Simulation summary

crystal	symmetry	method	result
triclinic Li6Sb2SeS5	P1	GGA-PBE	unit cell volume 298.3 Å³; number of formula units Z 1
Rb2HgSnS4	I-42m	r²SCAN	unit cell volume (Z = 2) 448.3 Å³